First-principles data

Within DFT (r2SCAN), DyPtGe2 (Immm) (remark: metallic, and in good metals electrons carry most of the heat) is found to have a bulk-to-shear modulus ratio of 2.13, a P-wave velocity VP of 4.32 km/s, a shear wave velocity of 2.32 km/s, a mean acoustic wave velocity of 2.60 km/s, a Debye characteristic temperature of 289 K and a theoretical minimum κL of 0.70 W/(m K).
InNb(PO4)2 (C2/m) was studied in DFT (r2SCAN), where its Vzz at the In nucleus equals -3.38 ×10²¹ V/m², its EFG asymmetry (In) equals 0.30, its magnitude of CQ(In) equals 63.1 MHz, its maximum indium nuclear quadrupole resonance (NQR) frequency equals 10.4 MHz, its Vzz at the Nb nucleus equals -3.18 ×10²¹ V/m² and its EFG asymmetry (Nb) equals 0.83.
Within DFT (r2SCAN), LaCr2Si2C (P4/mmm) is found to have a real part of the relative permittivity at 633 nm of 7.1 and an optical dielectric constant (imaginary part, 633 nm) of 17.
HoBi2O4Br (P4/mmm) was studied in DFT (r2SCAN), where its C11 equals 177 GPa, its C12 equals 94.5 GPa, its C13 equals 33.1 GPa, its C33 equals 85.0 GPa, its C44 equals 27.7 GPa and its C66 equals 90.5 GPa.